Computed values

formula & symmetry & functional & remark & result \\
\hline
Mg3HgZn4Se8 & P3m1 & PBEsol & - & cell volume 393.5 Å³; number of atoms in the cell 16 \\
Cs2SrCaCl6 & Fm-3m, No. 225 & r2SCAN+rVV10 & - & cell volume 1324 Å³; number of formula units Z 4 \\
Ga3AlNb12O36 & Cm, No. 8 & r2SCANh & - & cell volume (104 atoms) 1239 Å³ \\
Cr2Ru3Rh3Cd4 & Pmmm, No. 47 & PBEsol & - & cell volume 178.3 Å³; number of atoms in the cell 12 \\
Ca3NbO4 & Pm-3m, No. 221 & PET-OMat-S (machine-learned potential) & - & cell volume (Z = 1) 106.8 Å³ \\
HfFe2B2 & I4/mmm & LDA & - & cell volume (10 atoms) 98.20 Å³; volume per atom 9.820 Å³ \\
phosphoric acid (H3PO4) & P2_1/c, No. 14 & r2SCANh & - & cell volume (Z = 4) 319.7 Å³; volume per atom 9.990 Å³ \\
H4MnO2Br2 & C2/m, No. 12 & PBEsol & not the ground state & cell volume 257.3 Å³; number of formula units Z 2 \\
ZrSi53 & F-43m, No. 216 & HSE06 & - & cell volume (Z = 4) 4411 Å³; volume per atom 20.42 Å³ \\
CaPbAl4S8 & P422, No. 89 & PBE & - & cell volume 322.3 Å³; number of formula units Z 1 \\
Ba2ZrTiO6 & Pmm2, No. 25 & MACE-MPA-0 (machine-learned potential) & - & cell volume (10 atoms) 145.0 Å³; volume per atom 14.50 Å³ \\
ErSc3In2N6 & P3m1, No. 156 & r²SCAN & - & cell volume 147.7 Å³; number of formula units Z 1 \\
SnGe2 & C2/m & PBEsol & - & cell volume (Z = 4) 319.1 Å³ \\
SrGaAs & P3m1 & AM05 & - & cell volume (3 atoms) 76.18 Å³ \\
Mn2NiAl3 & P4/mmm, No. 123 & MACE-MPA-0 (machine-learned potential) & - & cell volume 77.57 Å³; number of formula units Z 1 \\
simple cubic tin & - & PET-OMat-S (machine-learned potential) & - & cell volume (1 atom) 29.44 Å³ \\
Sc6Ge7Br & Pmmn & r2SCAN+rVV10 & - & cell volume (Z = 2) 558.6 Å³ \\
PbCdSn2Se4 & P-1, No. 2 & PBEsol & - & cell volume (16 atoms) 413.5 Å³ \\
BaAu2GaIn & F222, No. 22 & PBEsol & - & cell volume 481.5 Å³; number of formula units Z 4 \\
c-boron phosphide & - & PET-OMAD-S (machine-learned potential) & - & cell volume 92.27 Å³; number of atoms in the cell 8 \\
Hf2TiW3C2 & P3m1, No. 156 & mBEEF & - & cell volume (Z = 1) 116.2 Å³ \\
AuAsO4 & C2/c, No. 15 & r²SCAN & - & cell volume (24 atoms) 368.0 Å³ \\
LaHfNO2 & Pmma, No. 51 & MACE-MPA-0 (machine-learned potential) & - & cell volume 141.1 Å³; number of formula units Z 2 \\
In3BAs4 & Pmm2, No. 25 & HSE06 & - & cell volume 192.4 Å³; number of atoms in the cell 8 \\
In2Ga3As4P & I-4m2, No. 119 & PET-MAD-S 1.6 (machine-learned potential) & - & cell volume 489.9 Å³; number of formula units Z 2; volume per atom 24.50 Å³ \\
IrAgSn4 & P4/mmm, No. 123 & r²SCAN & - & cell volume 140.2 Å³; number of formula units Z 1; volume per atom 23.37 Å³ \\
Pu2InSi & P4/mmm, No. 123 & BEEF-vdW & not the ground state & cell volume (4 atoms) 96.44 Å³ \\
rhombohedral cesium germanium bromide & - & r2SCAN+rVV10 & - & cell volume (hexagonal axes, Z = 3) 522.6 Å³; volume per atom 34.84 Å³ \\
NaHHf2O5 & Cm, No. 8 & PBE & - & cell volume (18 atoms) 234.4 Å³; volume per atom 13.02 Å³ \\
La2Al2Sn & P4/mbm, No. 127 & r²SCAN & - & cell volume 272.2 Å³; number of atoms in the cell 10 \\
Ba2SnPbO6 & P4/mmm & PET-MAD-S 1.6 (machine-learned potential) & - & cell volume 149.9 Å³; number of formula units Z 1; volume per atom 14.99 Å³ \\
CmVS3 & Pnma, No. 62 & r²SCAN & - & cell volume 377.0 Å³; number of atoms in the cell 20 \\